Within r²SCAN, Cu2MnGeS4 (space group I-42m) is found to have a total magnetization of 0.00 μB per formula unit.